Calculated properties

Sn5S3Te2 [I4/mmm] by PET-OMat-S (machine-learned potential) => conventional cell volume 564.6 Å³, number of formula units Z 2
C3Nb2Ti [P-3m1, trigonal] by PBE => conventional cell volume 66.23 Å³, number of formula units Z 1, volume per atom 11.04 Å³
InAlN2 [I-42d] by PBEsol => conventional cell volume (16 atoms) 202.8 Å³
SSb3Sc4 [Cmmm, orthorhombic] by r²SCAN => conventional cell volume 376.3 Å³, number of atoms in the cell 16